{"compound": "YPb", "space_group": "I41/amd", "method": "derived from the RPA on formation and cohesion (on PBEsol's orbitals)", "RPA formation energy of the compound per Pb atom [eV]": -1.28}